| Compound | Symmetry | Functional | Remark | Net magnetic moment [μB per formula unit] |
|---|---|---|---|---|
| Fe2Pt2Pd3 | I4/mmm, No. 139 | WC | another spin order may be lower | 6.69 |